Calculated properties

When zinc-blende BeSe [F-43m] (temperature: 300) is calculated with Boltzmann equation in r2SCAN+rVV10, the r²SCAN+rVV10 κl,avg at T = 300 K is 105.4 W/m·K, the smallest eigenvalue of the κL tensor at 300 K (r2SCAN-BTE) is 105.37 W/m·K, the r2SCAN Boltzmann-transport lattice thermal conductivity anisotropy (highest/lowest direction) at 300 K is 1.00, the mean relative phonon linewidth at 300 K (BTE, r2SCAN) is 0.20 % and the proportion of κL due to wave-like phonon tunnelling at 300 K (Boltzmann equation, r2SCAN) is 0.00 %.
When orthorhombic PtSnTe [#29] (temperature: 300) is calculated with Boltzmann equation in r2SCAN+rVV10, the r²SCAN+rVV10 κl,avg at T = 300 K is 10.2 W/m·K, the smallest eigenvalue of the κL tensor at 300 K (r2SCAN-BTE) is 9.28 W/m·K, the r2SCAN Boltzmann-transport lattice thermal conductivity anisotropy (highest/lowest direction) at 300 K is 1.19, the mean relative phonon linewidth at 300 K (BTE, r2SCAN) is 0.34 % and the proportion of κL due to wave-like phonon tunnelling at 300 K (Boltzmann equation, r2SCAN) is 0.63 %.
When tetragonal BeCP₂ [#122] (temperature: 300) is calculated with Boltzmann equation in r2SCAN+rVV10, the r²SCAN+rVV10 κl,avg at T = 300 K is 148.4 W/m·K, the smallest eigenvalue of the κL tensor at 300 K (r2SCAN-BTE) is 146.96 W/m·K, the r2SCAN Boltzmann-transport lattice thermal conductivity anisotropy (highest/lowest direction) at 300 K is 1.03, the mean relative phonon linewidth at 300 K (BTE, r2SCAN) is 0.27 % and the proportion of κL due to wave-like phonon tunnelling at 300 K (Boltzmann equation, r2SCAN) is 0.33 %.
When cubic cadmium telluride [#216] (temperature: 300) is calculated with Boltzmann equation in r2SCAN+rVV10, the r²SCAN+rVV10 κl,avg at T = 300 K is 5.51 W/m·K, the smallest eigenvalue of the κL tensor at 300 K (r2SCAN-BTE) is 5.51 W/m·K, the r2SCAN Boltzmann-transport lattice thermal conductivity anisotropy (highest/lowest direction) at 300 K is 1.00, the mean relative phonon linewidth at 300 K (BTE, r2SCAN) is 2.70 % and the proportion of κL due to wave-like phonon tunnelling at 300 K (Boltzmann equation, r2SCAN) is 1.61 %. Measurements on it find a thermal conductivity of 5.85 W/(m K) (sphalerite, 300 K).